Simulation summary

Compound & Space group & System & Theory & Remark & Result \\
\hline
ordered Sn0.5Ge0.25Si0.25 & P-4m2, No. 115 & +2% strain applied along the [001] axis & RPBE & - & strain energy 2.210 meV atom⁻¹; uniaxial stress σ (positive in tension) 1.243 GPa \\
MgZnSSe & Pmm2, No. 25 & +0.8% equibiaxial strain in (010) & PET-OMat-S (machine-learned potential) & - & strain energy 0.960 meV atom⁻¹; mean biaxial stress (tension positive) 0.800 GPa \\
Ti2AlC MAX phase & P63/mmc, No. 194 & +1.5% biaxial strain in (0001), no Poisson relaxation & SevenNet-l3i5 (machine-learned potential) & - & strain energy 6.366 meV atom⁻¹; mean biaxial stress (tension positive) 4.694 GPa \\
CuPt-ordered In0.5Ga0.5Sb & - & uniaxial ε_[11-20] = +2%, ε⊥ = 0 & PBEsol & - & strain energy 2.989 meV atom⁻¹; uniaxial stress σ (positive in tension) 1.493 GPa \\
wurtzite GaN & P63mc & -0.75% biaxial strain in the (0001) plane & AM05 & - & strain energy 1.829 meV atom⁻¹; mean biaxial stress (tension positive) -3.294 GPa \\
HfSiC2 & R3m, No. 160 & -1.2% equibiaxial strain in (0001) & PBEsol & - & strain energy 4.143 meV atom⁻¹; mean biaxial stress (tension positive) -4.301 GPa \\
zinc-blende beryllium selenide & - & +1.5% strain applied along the [111] axis & PET-OMAD-S+D3(BJ) (machine-learned potential) & - & strain energy 1.744 meV atom⁻¹; uniaxial stress σ (positive in tension) 2.311 GPa \\
HfZr3C2N2 & Cm, No. 8 & -1.5% equibiaxial strain in (100) & PET-MAD-S 1.6 (machine-learned potential) & - & strain energy 8.210 meV atom⁻¹; mean biaxial stress (tension positive) -7.144 GPa \\
NaAg2 & Fd-3m, No. 227 & +0.5% equibiaxial strain in (001) & MACE-MPA-0 (machine-learned potential) & - & strain energy 0.196 meV atom⁻¹; mean biaxial stress (tension positive) 0.283 GPa \\
cristobalite-type boron arsenate & - & +0.5% equibiaxial strain in (001) & r2SCAN & - & strain energy -0.007 meV atom⁻¹; mean biaxial stress (tension positive) 0.367 GPa \\
AuAg2In & P3m1, No. 156 & +2.4% equibiaxial strain in (11-20) & PET-OMat-S (machine-learned potential) & - & strain energy 3.491 meV atom⁻¹; mean biaxial stress (tension positive) 1.195 GPa \\
NaN3 & R-3m & +3% uniaxial strain along [0001], other dimensions held & PET-OMAD-S (machine-learned potential) & - & strain energy 3.546 meV atom⁻¹; uniaxial stress σ (positive in tension) 2.558 GPa \\
cubic Laves phase HfW2 & - & -0.5% strain applied along the [111] axis & PET-OMAD-S (machine-learned potential) & - & strain energy 0.338 meV atom⁻¹; uniaxial stress σ (positive in tension) -1.199 GPa \\
AuIn2 & Fm-3m, No. 225 & -2% equibiaxial strain in (001) & r2SCAN & doubtful & strain energy 3.897 meV atom⁻¹ \\
LiSi2N3 & Cmc21, No. 36 & +1.12% [100]/[001] shear strain & PET-OMat-S (machine-learned potential) & - & strain energy 0.419 meV atom⁻¹; shear stress component 1.189 GPa \\
rock-salt barium monotelluride & - & uniaxial ε_[001] = +1.5%, ε⊥ = 0 & r2SCAN & - & strain energy 1.809 meV atom⁻¹; uniaxial stress σ (positive in tension) 1.000 GPa \\
Pt & Fm-3m & +3% uniaxial strain along [110] & GFN1-xTB (tight binding) & - & strain energy -4.833 meV atom⁻¹; uniaxial stress σ (positive in tension) -1.497 GPa \\
ordered In0.5Ga0.5N & P-4m2, No. 115 & +2% equibiaxial strain in (110) & PBE & - & strain energy 5.703 meV atom⁻¹; mean biaxial stress (tension positive) 3.370 GPa \\
half-Heusler ScNiSb & - & +2.4% strain applied along the [001] axis & PET-OMat-S+D3(BJ) (machine-learned potential) & - & strain energy 6.082 meV atom⁻¹; uniaxial stress σ (positive in tension) 4.356 GPa \\
InAlO3 & R3m, No. 160 & -1% equibiaxial strain in (0001) & PET-OMAD-S+D3(BJ) (machine-learned potential) & - & strain energy 2.460 meV atom⁻¹; mean biaxial stress (tension positive) -3.745 GPa \\
ordered Mg0.5Zn0.5O & Pmn21, No. 31 & -2.4% strain applied along the [001] axis & PET-MAD-S 1.6 (machine-learned potential) & - & strain energy 2.177 meV atom⁻¹; uniaxial stress σ (positive in tension) -2.292 GPa \\
zinc-blende gallium monoarsenide & - & -3% biaxial strain in (001), no Poisson relaxation & PBEsol & - & strain energy 23.36 meV atom⁻¹; mean biaxial stress (tension positive) -5.591 GPa \\
Ti2Ag & I4/mmm, No. 139 & -1.5% equibiaxial strain in (001) & EAM (force field) & - & strain energy 2.442 meV atom⁻¹; mean biaxial stress (tension positive) -1.543 GPa \\
demicheleite-(Br) (bismuth thiobromide) & Pnma, No. 62 & +0.75% strain applied along the [010] axis & PET-OMat-S+D3(BJ) (machine-learned potential) & - & strain energy 0.233 meV atom⁻¹; uniaxial stress σ (positive in tension) 0.354 GPa \\